According to r²SCAN, Sc12Mn5C15 (P-62m, #189) has an orbital-resolved DOS at E_F for Sc 3d (eV⁻¹ per Sc atom) of 0.44, an orbital-resolved DOS at E_F for Mn 3d (eV⁻¹ per Mn atom) of 0.73 and an orbital-resolved DOS at E_F for C 2p (eV⁻¹ per C atom) of 0.15.
At the r²SCAN level, Ba3Ca2Au3 (Cmcm, #63) shows an orbital-resolved DOS at E_F for Ba 5d (eV⁻¹ per Ba atom) of 1.13, an orbital-resolved DOS at E_F for Ca 3d (eV⁻¹ per Ca atom) of 0.48 and an orbital-resolved DOS at E_F for Au 5d (eV⁻¹ per Au atom) of 0.045.
According to r²SCAN, Zr2BiS (R3m, #160) has an orbital-resolved DOS at E_F for Zr 4d (eV⁻¹ per Zr atom) of 0.94, an orbital-resolved DOS at E_F for Bi 6s (eV⁻¹ per Bi atom) of 0.031, an orbital-resolved DOS at E_F for Bi 6p (eV⁻¹ per Bi atom) of 0.18 and an orbital-resolved DOS at E_F for S 3p (eV⁻¹ per S atom) of 0.070.
According to r2SCAN+rVV10, BiAuSe (P3m1, #156) has an orbital-resolved DOS at E_F for Bi 6s (eV⁻¹ per Bi atom) of 0.024, an orbital-resolved DOS at E_F for Bi 6p (eV⁻¹ per Bi atom) of 0.42, an orbital-resolved DOS at E_F for Au 5d (eV⁻¹ per Au atom) of 0.081 and an orbital-resolved DOS at E_F for Se 4p (eV⁻¹ per Se atom) of 0.21.
At the r²SCAN level, Hf4CuN2 (Cmcm, #63) shows an orbital-resolved DOS at E_F for Hf 5d (eV⁻¹ per Hf atom) of 0.49, an orbital-resolved DOS at E_F for Cu 3d (eV⁻¹ per Cu atom) of 0.14 and an orbital-resolved DOS at E_F for N 2p (eV⁻¹ per N atom) of 0.076.
According to r2SCAN+rVV10, NbVS5 (P2_1/m, #11) has an orbital-resolved DOS at E_F for Nb 4d (eV⁻¹ per Nb atom) of 0.40, an orbital-resolved DOS at E_F for V 3d (eV⁻¹ per V atom) of 1.00 and an orbital-resolved DOS at E_F for S 3p (eV⁻¹ per S atom) of 0.088.
At the r²SCAN level, CaAgGe2 (P2_1/m, #11) shows an orbital-resolved DOS at E_F for Ca 3d (eV⁻¹ per Ca atom) of 0.19, an orbital-resolved DOS at E_F for Ag 4d (eV⁻¹ per Ag atom) of 0.063, an orbital-resolved DOS at E_F for Ge 4s (eV⁻¹ per Ge atom) of 0.036 and an orbital-resolved DOS at E_F for Ge 4p (eV⁻¹ per Ge atom) of 0.28.
According to r²SCAN, Eu2VO4(SO4) (I-4m2) has an orbital-resolved DOS at E_F for Eu 5d (eV⁻¹ per Eu atom) of 0.017, an orbital-resolved DOS at E_F for Eu 4f (eV⁻¹ per Eu atom) of 5.18, an orbital-resolved DOS at E_F for V 3d (eV⁻¹ per V atom) of 0.073, an orbital-resolved DOS at E_F for S 3p (eV⁻¹ per S atom) of 0.003 and an orbital-resolved DOS at E_F for O 2p (eV⁻¹ per O atom) of 0.023.
According to r²SCAN, Sc2HfP3 (C2/m, #12) has an orbital-resolved DOS at E_F for Sc 3d (eV⁻¹ per Sc atom) of 0.33, an orbital-resolved DOS at E_F for Hf 5d (eV⁻¹ per Hf atom) of 0.47 and an orbital-resolved DOS at E_F for P 3p (eV⁻¹ per P atom) of 0.086.
At the r²SCAN level, ZrRhCuSn (F-43m, #216) shows an orbital-resolved DOS at E_F for Zr 4d (eV⁻¹ per Zr atom) of 0.36, an orbital-resolved DOS at E_F for Rh 4d (eV⁻¹ per Rh atom) of 0.21, an orbital-resolved DOS at E_F for Cu 3d (eV⁻¹ per Cu atom) of 0.077, an orbital-resolved DOS at E_F for Sn 5s (eV⁻¹ per Sn atom) of 0.004 and an orbital-resolved DOS at E_F for Sn 5p (eV⁻¹ per Sn atom) of 0.092.
At the r²SCAN level, V3Sn (Pm-3n, #223) shows an orbital-resolved DOS at E_F for V 3d (eV⁻¹ per V atom) of 0.20, an orbital-resolved DOS at E_F for Sn 5s (eV⁻¹ per Sn atom) of 0.003 and an orbital-resolved DOS at E_F for Sn 5p (eV⁻¹ per Sn atom) of 0.040.
At the r²SCAN level, La3Zn4In7 (C2/m, #12) shows an orbital-resolved DOS at E_F for La 5d (eV⁻¹ per La atom) of 0.79, an orbital-resolved DOS at E_F for La 4f (eV⁻¹ per La atom) of 0.10, an orbital-resolved DOS at E_F for Zn 3d (eV⁻¹ per Zn atom) of 0.010, an orbital-resolved DOS at E_F for In 5s (eV⁻¹ per In atom) of 0.060 and an orbital-resolved DOS at E_F for In 5p (eV⁻¹ per In atom) of 0.26.
According to r²SCAN, Sc2CuGe2 (P4/mbm, #127) has an orbital-resolved DOS at E_F for Sc 3d (eV⁻¹ per Sc atom) of 0.78, an orbital-resolved DOS at E_F for Cu 3d (eV⁻¹ per Cu atom) of 0.15, an orbital-resolved DOS at E_F for Ge 4s (eV⁻¹ per Ge atom) of 0.015 and an orbital-resolved DOS at E_F for Ge 4p (eV⁻¹ per Ge atom) of 0.22.
According to r²SCAN, TlMo3Se3 (P6_3/m, #176) has an orbital-resolved DOS at E_F for Tl 6s (eV⁻¹ per Tl atom) of 0.00, an orbital-resolved DOS at E_F for Tl 6p (eV⁻¹ per Tl atom) of 0.007, an orbital-resolved DOS at E_F for Mo 4d (eV⁻¹ per Mo atom) of 0.032 and an orbital-resolved DOS at E_F for Se 4p (eV⁻¹ per Se atom) of 0.004.
According to r²SCAN, Ca3AgC (P-1) has an orbital-resolved DOS at E_F for Ca 3d (eV⁻¹ per Ca atom) of 0.66, an orbital-resolved DOS at E_F for Ag 4d (eV⁻¹ per Ag atom) of 0.024 and an orbital-resolved DOS at E_F for C 2p (eV⁻¹ per C atom) of 0.33.
At the r²SCAN level, CaAuCdIn (Cmc21) shows an orbital-resolved DOS at E_F for Ca 3d (eV⁻¹ per Ca atom) of 0.36, an orbital-resolved DOS at E_F for Au 5d (eV⁻¹ per Au atom) of 0.059, an orbital-resolved DOS at E_F for Cd 4d (eV⁻¹ per Cd atom) of 0.009, an orbital-resolved DOS at E_F for In 5s (eV⁻¹ per In atom) of 0.036 and an orbital-resolved DOS at E_F for In 5p (eV⁻¹ per In atom) of 0.61.